[r2SCAN meta-GGA] Ti4NbRu5 (space group P4/mmm): distance to the convex hull = 8 meV per atom, cohesive energy per atom = 6.39 eV per atom, DOS at E_F = 0.35 per eV per atom, unrenormalised electronic heat capacity coefficient = 8.3 mJ/(mol K²), ρ_calc = 8.94 g/cc
[r2SCAN meta-GGA] VMnCoGe (space group F-43m): distance to the convex hull = 157 meV per atom, cohesive energy per atom = 4.29 eV per atom, DOS at E_F = 0.48 per eV per atom, unrenormalised electronic heat capacity coefficient = 4.48 mJ/(mol K²), ρ_calc = 8.29 g/cc
[r2SCAN meta-GGA] AgMg5Se6 (space group C2/m, No. 12): distance to the convex hull = 67 meV per atom, cohesive energy per atom = 3.39 eV per atom, DOS at E_F = 0.44 per eV per atom, unrenormalised electronic heat capacity coefficient = 12.5 mJ/(mol K²), ρ_calc = 4.69 g/cc
[r2SCAN meta-GGA] Y3Ru2Cu (space group P4/mmm, No. 123): distance to the convex hull = 7 meV per atom, cohesive energy per atom = 5.13 eV per atom, DOS at E_F = 0.53 per eV per atom, unrenormalised electronic heat capacity coefficient = 7.56 mJ/(mol K²), ρ_calc = 7.36 g/cc
[r2SCAN+rVV10] SrCaNiZn (space group R3m, No. 160): distance to the convex hull = 32 meV per atom, cohesive energy per atom = 2.83 eV per atom, DOS at E_F = 0.59 per eV per atom, unrenormalised electronic heat capacity coefficient = 5.52 mJ/(mol K²), ρ_calc = 3.68 g/cc
[r2SCAN meta-GGA] Y4ScS4 (space group I4/m, No. 87): distance to the convex hull = 48 meV per atom, cohesive energy per atom = 5.56 eV per atom, DOS at E_F = 0.63 per eV per atom, unrenormalised electronic heat capacity coefficient = 13.32 mJ/(mol K²), ρ_calc = 4.42 g/cc
[r2SCAN meta-GGA] Pt2TaAl (space group P4/mmm, No. 123): distance to the convex hull = 60 meV per atom, cohesive energy per atom = 6.57 eV per atom, DOS at E_F = 0.58 per eV per atom, unrenormalised electronic heat capacity coefficient = 5.44 mJ/(mol K²), ρ_calc = 16.31 g/cc, formation energy E_f calculated with spin–orbit coupling (SOC) = -0.820 eV per atom
[r2SCAN meta-GGA] Ti2AlC (space group R-3m, No. 166): distance to the convex hull = 47 meV per atom, cohesive energy per atom = 5.89 eV per atom, DOS at E_F = 0.31 per eV per atom, unrenormalised electronic heat capacity coefficient = 2.88 mJ/(mol K²), ρ_calc = 4.02 g/cc; vs experiment: Ti2AlC (211 MAX phase, P63/mmc): density = 4.1 g/cm³; Ti2AlC (MAX phase, P63/mmc): Sommerfeld coefficient = 4.6 mJ/(mol K²) (low-temperature heat capacity)
[r2SCAN+rVV10] Y8GaSb3Te4 (space group R-3m, No. 166): distance to the convex hull = 4 meV per atom, cohesive energy per atom = 4.97 eV per atom, DOS at E_F = 0.26 per eV per atom, unrenormalised electronic heat capacity coefficient = 9.8 mJ/(mol K²), ρ_calc = 5.92 g/cc, formation energy E_f calculated with spin–orbit coupling (SOC) = -1.450 eV per atom
[r2SCAN+rVV10] VP5O15 (space group P21/m): distance to the convex hull = 106 meV per atom, cohesive energy per atom = 5.28 eV per atom, DOS at E_F = 0.29 per eV per atom, unrenormalised electronic heat capacity coefficient = 14.3 mJ/(mol K²), ρ_calc = 2.59 g/cc
[r2SCAN meta-GGA] Ba2SrTaO6 (space group C2/m): distance to the convex hull = 79 meV per atom, cohesive energy per atom = 6.07 eV per atom, DOS at E_F = 0.64 per eV per atom, unrenormalised electronic heat capacity coefficient = 15.0 mJ/(mol K²), ρ_calc = 6.47 g/cc, formation energy E_f calculated with spin–orbit coupling (SOC) = -2.987 eV per atom
[r2SCAN meta-GGA] ZrRuGe2 (space group Pbam, No. 55): distance to the convex hull = 0.0 meV per atom, cohesive energy per atom = 5.59 eV per atom, DOS at E_F = 0.40 per eV per atom, unrenormalised electronic heat capacity coefficient = 3.76 mJ/(mol K²), ρ_calc = 8.56 g/cc